{"formula": "CuGa₃Sn₂Y₃", "sg": "P6̄2m, No. 189", "xc": "r²SCAN", "resistivity times mean free path along worst axis [×10⁻¹⁶ Ω m²]": 22.2}
{"formula": "LaSb₂Zr", "sg": "R3̄m, No. 166", "xc": "r²SCAN+rVV10", "resistivity times mean free path along worst axis [×10⁻¹⁶ Ω m²]": 20.2}
{"formula": "La2Ru3Ga5", "sg": "Ibam", "xc": "r²SCAN", "resistivity times mean free path along worst axis [×10⁻¹⁶ Ω m²]": 31.0, "spin polarisation of current [%]": -3}
{"formula": "La₄N₅Nb", "sg": "I4, No. 79", "xc": "r²SCAN", "resistivity times mean free path along worst axis [×10⁻¹⁶ Ω m²]": 24.9}
{"formula": "AlBa₂Cu₂", "sg": "R3̄m, No. 166", "xc": "r²SCAN+rVV10", "resistivity times mean free path along worst axis [×10⁻¹⁶ Ω m²]": 43.1, "spin polarisation of current [%]": -6}
{"formula": "Cu₃Sc₂Y", "sg": "P4/mmm, No. 123", "xc": "r²SCAN", "resistivity times mean free path along worst axis [×10⁻¹⁶ Ω m²]": 17.2}
{"formula": "Ca2Pt5Si3", "sg": "Ibam", "xc": "r²SCAN", "resistivity times mean free path along worst axis [×10⁻¹⁶ Ω m²]": 24.3}
{"formula": "AgSc₂Sn", "sg": "P4/mmm, No. 123", "xc": "r²SCAN", "resistivity times mean free path along worst axis [×10⁻¹⁶ Ω m²]": 18.7}
{"formula": "CuSe₃SrV", "sg": "P2₁/m, No. 11", "xc": "r²SCAN", "resistivity times mean free path along worst axis [×10⁻¹⁶ Ω m²]": 261, "spin polarisation of current [%]": 100}
{"formula": "Ag₂CaMg", "sg": "R3̄m, No. 166", "xc": "r²SCAN", "resistivity times mean free path along worst axis [×10⁻¹⁶ Ω m²]": 15.8}
{"formula": "Y2Ir3CuP4", "sg": "P-4m2", "xc": "r²SCAN", "resistivity times mean free path along worst axis [×10⁻¹⁶ Ω m²]": 43.8}
{"formula": "Ta5Te8", "sg": "C2/m", "xc": "r²SCAN+rVV10", "resistivity times mean free path along worst axis [×10⁻¹⁶ Ω m²]": 98.8, "spin polarisation of current [%]": 3}